Simulation summary

Compound, Symmetry, Theory, Total spin moment per formula unit [μB]
Mg10ZnO10(OH)F, R-3m, r2SCAN+rVV10, 0.00